First-principles data

| Compound | Symmetry | Theory | Average electron effective mass [m_e] |
|---|---|---|---|
| Na4HgBr4 | I4/m, #87 | r2SCAN+rVV10 | 0.85 |